{"formula": "NaLiNb2Te4", "sg": "C2/m", "case": "(101) surface", "xc": "r2SCAN+rVV10", "E_vac − EF [eV]": 4.09}
{"formula": "monoclinic BiO₂(100) on trigonal BaSb₂O₆(101̄2)", "xc": "r2SCAN+rVV10", "work of interfacial separation [J m⁻²]": 1.04, "shortest nearest-neighbor distance across the interface [Å]": 2.05, "dipole-induced potential shift at the interface [eV]": -1.78}
{"formula": "trigonal KCoSbF₆", "sg": "P3, No. 143", "xc": "r2SCAN+U shifted to the HSE06 gap", "ordinary index no at 589 nm (E ⊥ c)": 1.65, "refractive index n in the crystallographic c direction at λ = 589 nm": 1.56}
{"formula": "RuAsSe", "sg": "P21", "case": "Ru vacancy, site 2a at 0.22 0.5 0.96, in the growth that favours it most", "xc": "r2SCAN with HSE06 band edges", "remark": "further charges may be stable", "defect formation energy with EF halfway between the VBM and CBM [eV]": 1.88}
{"formula": "bilayer with SnO on top of In2Se3-oct", "xc": "r2SCAN+rVV10 with HSE06 band edges", "Ec(top layer) - Ec(bottom layer) [eV]": 3.01}
{"formula": "hexagonal Cu₃Si", "sg": "P6₃/mmc, No. 194", "xc": "r2SCAN", "unscreened Drude ħω_p [eV]": 6.70, "minimum Drude plasma frequency over polarization directions [eV]": 5.94, "first (lowest) plasmon energy [eV]": 16.57, "fraction of incident sunlight absorbed by an opaque specimen [%]": 40, "T_vis of a 10 nm film [%]": 45, "energy width ΔE of the hyperbolic window [eV]": 0.00}
{"formula": "trigonal ZrSn₃S₆Te₂", "sg": "P3m1, No. 156", "xc": "rVV10", "calculated band gap [eV]": 0.00}
{"formula": "monoclinic Ca₃CuGa₃", "sg": "C2/m, No. 12", "xc": "r2SCAN", "Vzz at the Cu nucleus [×10²¹ V/m²]": 2.32, "Cu-site field-gradient asymmetry parameter": 0.07, "magnitude of the Cu quadrupole coupling constant [MHz]": 12.4, "Cu NQR frequency ν_NQR (highest line) [MHz]": 6.18}
{"formula": "La2MgZnTe5", "sg": "Cmc21", "case": "Al on Zn's site", "xc": "HSE06", "remark": "further charges may be stable", "(0/+1) charge transition level above the VBM [eV]": 1.34, "(0/+1) charge transition level below the CBM [eV]": 0.04}
{"formula": "hexagonal V₄GaGeC₂", "sg": "P6̄m2, No. 187", "xc": "MACE-MPA-0 (machine-learned potential)", "lowest optical phonon frequency at Γ (imaginary shown as negative) [1/cm]": 92.12}
{"formula": "tetragonal BiPt₂O₄", "sg": "I4₁/a, No. 88", "xc": "r2SCAN", "Bi 6s partial density of states at the Fermi level per eV per Bi atom": 0.11, "Bi 6p partial density of states at the Fermi level per eV per Bi atom": 0.030, "Pt 5d partial density of states at the Fermi level per eV per Pt atom": 0.52, "O 2p partial density of states at the Fermi level per eV per O atom": 0.22}
{"formula": "rhombohedral KLiTa₂O₆", "sg": "R3, No. 146", "xc": "LDA", "volume per atom [Å³ per atom]": 11.8}
{"formula": "ZnInAsTe", "sg": "Pmm2", "case": "(012) surface", "xc": "r2SCAN", "γ_surf [J m⁻²]": 0.54}
{"formula": "PKU-5 (Al4B6O15)", "xc": "r2SCAN", "rms displacement of Al along c at 298 K [Å]": 0.056, "rms vibrational amplitude of aluminum in a direction perpendicular to c at 298 K [Å]": 0.062, "rms displacement of B along c at 298 K [Å]": 0.059, "rms vibrational amplitude of boron in a direction perpendicular to c at 298 K [Å]": 0.072, "rms displacement of O along c at 298 K [Å]": 0.062, "rms vibrational amplitude of oxygen in a direction perpendicular to c at 298 K [Å]": 0.077}
{"formula": "tetragonal KNaNdNbO₅", "sg": "P4/nmm, No. 129", "xc": "r2SCAN", "αe": 3.50, "polaronic binding energy of a conduction electron [meV]": 189, "polaron effective mass m*p (electron) [m0]": 1.9, "valence-band Fröhlich constant": 6.11, "effective longitudinal optical phonon frequency [meV]": 52}
{"formula": "SbH3F8", "sg": "P21", "xc": "r2SCAN+rVV10", "number of electrons in occupied 5s states per Sb atom": 0.6, "occupied Sb 5s band center relative to the valence band maximum [eV]": -7.10, "number of electrons in occupied 5p states per Sb atom": 0.8, "occupied Sb 5p band center relative to the valence band maximum [eV]": -3.79, "number of electrons in occupied 1s states per H atom": 0.3, "occupied H 1s band center relative to the valence band maximum [eV]": -6.13}